Computed values

PBEsol gives Al2IrRu3Ti2 in I-4m2 a volume of the unit cell (16 atoms) of 219.0 Å³.
r2SCAN+rVV10 predicts that PSe2TeTl3 in Cm has a conventional cell volume (Z = 2) of 409.1 Å³.
r2SCAN+rVV10 predicts that In2S5Zn2 in P3m1 has a volume of the conventional unit cell of 196.1 Å³, a number of atoms in the cell of 9 and a volume per atom of 21.79 Å³.
SevenNet-l3i5 (machine-learned potential) gives CuInSn6 in R-3 (remark: doubtful: it relaxed to a cell whose proportions differ from the given one's by over 8%) a unit cell volume (hexagonal axes) of 633.4 Å³ and a number of formula units Z of 3.
PBEsol gives Ni2Rh5Ti in I4/mmm a cell volume of 207.7 Å³ and a number of formula units Z of 2.
MACE-MPA-0+D3(BJ) (machine-learned potential) predicts that CaZn2SO6 in R-3 has a volume of the unit cell (hexagonal axes, Z = 3) of 336.4 Å³.
PBE+D3(BJ) predicts that TiReSe4 in P-6m2 has a volume of the unit cell of 121.2 Å³ and a number of atoms in the cell of 6.
r2SCAN+rVV10 predicts that Bi4Rh4Sb3Sn in P1 has a unit-cell volume of 278.5 Å³, a number of formula units Z of 1 and a volume per atom of 23.21 Å³.